## C10H4N4S4 (space group P2_1/c)
r2SCAN+D3(BJ) results
volume of the unit cell (Z = 2): 564.7 Å³
volume per atom: 12.83 Å³

## La3MoAs5 (space group P4/nmm)
r2SCAN+rVV10 results
cell volume: 453.4 Å³
number of formula units Z: 2

## Ba2IrPtIn4 (space group Amm2)
PET-OMat-S (machine-learned potential) results
unit cell volume: 440.5 Å³
number of formula units Z: 2

## KBiZr2O6 (space group P4/mmm)
DFT (PBE) results
unit-cell volume: 143.6 Å³
number of formula units Z: 1
volume per atom: 14.36 Å³

## ordered Al0.5In1.5O3 (space group Cm)
DFT (PBE) results
unit cell volume: 254.8 Å³
number of atoms in the cell: 20

## SrSnP (space group P4/nmm)
r2SCAN+rVV10 results
cell volume: 169.6 Å³
number of atoms in the cell: 6

## TaMo2C2 (space group P6_3cm)
r2SCAN meta-GGA results
unit-cell volume: 716.4 Å³
number of atoms in the cell: 60

## NaHF2 (space group R-3m)
r2SCAN+D3(BJ) results
volume of the unit cell (hexagonal axes): 137.8 Å³
number of atoms in the cell: 12

## Hf2RePd (space group Fm-3m)
r2SCAN+rVV10 results
cell volume: 279.4 Å³
number of formula units Z: 4

## K4HfMn2As4 (space group I-42m)
r2SCAN+rVV10 results
volume of the unit cell (Z = 2): 611.2 Å³

## Sb2Te2Se3 (space group C2/m)
rev-vdW-DF2 results
remark: doubtful
cell volume V (14 atoms): 432.7 Å³

## TiNiSi3 (space group Cmmm)
MACE-MPA-0 (machine-learned potential) results
unit cell volume: 288.4 Å³
number of atoms in the cell: 20